DFT results

## Cs2NaNiCl6 (P-3m1)
r2SCAN+U+rVV10 results
spin polarisation of the current: 100 %